Computed values

1. Be2Am2SiO7 (P-421m, tetragonal): r2SCAN volume 11.3 Å³ per atom
2. In6NP2As3 (P3m1, trigonal), under biaxial strain of +1% in the (0001) plane: PET-OMAD-S (machine-learned potential) volume 25.4 Å³ per atom